Simulation summary

BeCdGe2P4 in I-4, #82
functional: DFT-r2SCAN
mean linear expansion coefficient α at 300 K: 5.352 ×10⁻⁶ K⁻¹
Gruneisen gamma at 300 K: 0.743
isobaric heat capacity Cp at T = 300 K: 169.92 J/(mol K)
S at 298.15 K: 197.12 J/(mol K)

alpha-Bi2Se3
functional: r2SCAN+rVV10
Cv (T = 50 K): 65.0 J/(mol K)
Cv (T = 100 K): 102.5 J/(mol K)
Cv (T = 200 K): 118.5 J/(mol K)
Cv (T = 298 K): 122.0 J/(mol K)
Cv (T = 600 K): 124.0 J/(mol K)
Cv (T = 1000 K): 124.5 J/(mol K)
lab value: heat capacity 124.3 J/(mol K) (298 K)

Sr2Pd4Zn3In in P-4m2, #115
functional: DFT-r2SCAN
E_hull: 44 meV atom⁻¹
E_coh: 3.29 eV atom⁻¹
density of states at the Fermi level: 0.38 per eV per atom
bare linear specific-heat coefficient γb: 8.9 mJ/(mol K²)
D_calc: 7.41 g/cm^3

Hf4GaC2Se in P-6m2, #187
functional: DFT-r2SCAN
E_hull: 21 meV atom⁻¹
E_coh: 6.82 eV atom⁻¹
density of states at the Fermi level: 0.18 per eV per atom
bare linear specific-heat coefficient γb: 3.36 mJ/(mol K²)
D_calc: 11.47 g/cm^3
ΔEf with SOC: -1.065 eV atom⁻¹

V2NiPt3 in Pmm2, #25
functional: DFT-r2SCAN
E_hull: 24 meV atom⁻¹
E_coh: 5.71 eV atom⁻¹
density of states at the Fermi level: 0.63 per eV per atom
bare linear specific-heat coefficient γb: 8.94 mJ/(mol K²)
D_calc: 15.08 g/cm^3
ΔEf with SOC: -0.525 eV atom⁻¹

CsAs4F13 in I-4, #82
functional: DFT-r2SCAN
phonon contribution to the entropy (T = 50 K): 106 J/(mol K)
phonon contribution to the entropy (T = 100 K): 239 J/(mol K)
phonon contribution to the entropy (T = 200 K): 436 J/(mol K)
phonon contribution to the entropy (T = 298 K): 578 J/(mol K)
phonon contribution to the entropy (T = 600 K): 862 J/(mol K)
phonon contribution to the entropy (T = 1000 K): 1084 J/(mol K)

Cs2NaAgF6 in Fm-3m, #225
functional: DFT-r2SCAN
Cv (T = 50 K): 73 J/(mol K)
Cv (T = 100 K): 147 J/(mol K)
Cv (T = 200 K): 208 J/(mol K)
Cv (T = 298 K): 228 J/(mol K)
Cv (T = 600 K): 244 J/(mol K)
Cv (T = 1000 K): 247 J/(mol K)

amorphous Si58B21Ca21 oxynitride with 29% N
functional: r2SCAN+rVV10
remark: a learned potential made the glass
phonon entropy at 300 K: 1.66 k_B per atom
phonon zero-point energy: 104 meV atom⁻¹

Nb2Ta in C2/m, +1% uniaxial strain along [100]
functional: PBEsol+DMFT
electronic heat capacity coefficient: 10.089 mJ/(mol K²)

Hf2Mn in Fd-3m, #227
functional: DFT-r2SCAN
Cv (T = 50 K): 28.8 J/(mol K)
Cv (T = 100 K): 54.9 J/(mol K)
Cv (T = 200 K): 68.7 J/(mol K)
Cv (T = 298 K): 72.0 J/(mol K)
Cv (T = 600 K): 74.1 J/(mol K)
Cv (T = 1000 K): 74.7 J/(mol K)

Sc3ZnO in Pm-3m
functional: r2SCAN, harmonic
upper bound over lower bound of the lowest forbidden phonon frequency range (DFT-r2SCAN, 1 if there is none): 1.15
ZPVE (r²SCAN): 45.0 meV atom⁻¹
vibrational entropy S_vib at 298 K (r2SCAN): 131.5 J/(mol K)

InSbS4 in P2/m, #10
functional: r2SCAN+rVV10
phonon contribution to the entropy (T = 50 K): 19.8 J/(mol K)
phonon contribution to the entropy (T = 100 K): 57.0 J/(mol K)
phonon contribution to the entropy (T = 200 K): 127.2 J/(mol K)
phonon contribution to the entropy (T = 298 K): 179.4 J/(mol K)
phonon contribution to the entropy (T = 600 K): 278.4 J/(mol K)
phonon contribution to the entropy (T = 1000 K): 354.0 J/(mol K)

CrB-type MoB
functional: PBEsol+DMFT
electronic heat capacity coefficient: 2.306 mJ/(mol K²)
lab value: MoB (phase not stated): Sommerfeld coefficient 2.32 mJ/(mol K²)

(100) NdNi2Sb2 surface in P4/nmm, #129, 4.4 Å thin film
functional: PBEsol+DMFT
electronic heat capacity coefficient: 7.690 mJ/(mol K²)

SrIr2Ga2 in P4/nmm
functional: DFT-r2SCAN
E_hull: 46 meV atom⁻¹
E_coh: 4.97 eV atom⁻¹
density of states at the Fermi level: 0.34 per eV per atom
bare linear specific-heat coefficient γb: 4.00 mJ/(mol K²)
D_calc: 10.68 g/cm^3
ΔEf with SOC: -0.606 eV atom⁻¹

Cu6In2N in Fm-3m
functional: DFT-PBEsol
lowest zone-center optical phonon frequency (negative if imaginary): 55.17 cm⁻¹
mean linear expansion coefficient α at 300 K: 17.18 ×10⁻⁶ K⁻¹
Gruneisen gamma at 300 K: 2.247
isobaric heat capacity Cp at T = 300 K: 222.48 J/(mol K)
S at 298.15 K: 347.22 J/(mol K)